{"formula": "monoclinic LiCoP2O7", "sg": "P21, no. 4", "xc": "r2SCAN+U", "bulk modulus K [GPa]": 70}
{"formula": "monoclinic Ir4Ge3Si(100)", "sg": "Pm, no. 6", "case": "top layer Ge, then 2 Ir and Ge", "xc": "DFT (r2SCAN)", "WF [eV]": 4.9}
{"formula": "monoclinic CeNbO4", "xc": "r2SCAN+U", "root-mean-square displacement of cerium atoms along a at 298 K [Å]": 0.076, "r.m.s. amplitude of vibration of cerium parallel to the b axis at 298 K [Å]": 0.077, "u_rms,∥c(Ce, 298 K) [Å]": 0.079, "root-mean-square displacement of niobium atoms along a at 298 K [Å]": 0.075, "r.m.s. amplitude of vibration of niobium parallel to the b axis at 298 K [Å]": 0.085, "u_rms,∥c(Nb, 298 K) [Å]": 0.066}
{"formula": "monoclinic Zn3Ta2O8", "sg": "C2/c, no. 15", "case": "hole transport", "xc": "HSE06 with spin–orbit coupling", "(S²σ/τ)_max at T = 300 K [×10¹⁰ W/(m K² s)]": 15, "(S²σ/τ)_max at T = 600 K [×10¹⁰ W/(m K² s)]": 20}
{"formula": "cubic MgSe", "sg": "Fm-3m, no. 225", "xc": "DD-RSH-CAM with spin-orbit coupling", "theoretical DD-RSH-CAM direct–fundamental gap difference Eg,dir − Eg [eV]": 0.00}
{"formula": "2H-Ge", "case": "biaxially strained by +1.5% in the (11-20) plane", "xc": "HSE12s", "theoretical smallest direct gap [eV]": 0.392}
{"formula": "monoclinic Sr4Nb5O15", "sg": "C2/m, no. 12", "xc": "DFT (r2SCAN)", "elastic constant C11 [GPa]": 369, "elastic constant C12 [GPa]": 106, "elastic constant C13 [GPa]": 116, "elastic constant C22 [GPa]": 322, "elastic constant C23 [GPa]": 157, "elastic constant C33 [GPa]": 315}
{"formula": "monoclinic GeAs2Se5", "sg": "C2, no. 5", "xc": "r2SCAN+rVV10", "net magnetization [μB/atom]": 0.0}